With r²SCAN, we obtain for Ga₄Ni₃ (Ia3̄d) a shortest Ni–Ga distance of 2.44 Å.